Computed values

| crystal | symmetry | functional | result |
|---|---|---|---|
| hexagonal La2O2S | P-3m1 | MACE-MPA-0 (machine-learned potential) | unit cell volume (Z = 1) 99.53 Å³ |
| rhombohedral La-Ag-Zn-Al compound La₄AgZn₂Al | R3̄m | PBEsol | unit cell volume (hexagonal axes, Z = 3) 619.7 Å³ |
| cubic Sn-Pd-Cu compound SnPd₂Cu | Fm3̄m | PBEsol | cell volume 241.7 Å³; number of atoms in the cell 16 |
| BaAg2AlTe4 | I-42m | r2SCAN | unit cell volume 512.2 Å³; number of formula units Z 2; volume per atom 32.01 Å³ |